Slack's formula on r2SCAN's elastic constants run on MgS [F4̄3m] finished: κ_lat at 300 K from Slack's equation = 6.1 W/(m·K)